Simulation summary

r2SCAN gives AgSr<sub>2</sub>P [R-3m] a magnetic moment of 0.0 μB/atom.